Computed values

GaAlP2 (space group P-4m2), -1.5% uniaxial strain along [100]
functional: GGA-PBEsol
strain-induced change in total energy: 1.960 meV atom⁻¹
uniaxial normal stress (compression negative): -2.013 GPa

Al2Ti4N3 (space group P-3m1, trigonal)
functional: r²SCAN
E_form: -1.4 eV atom⁻¹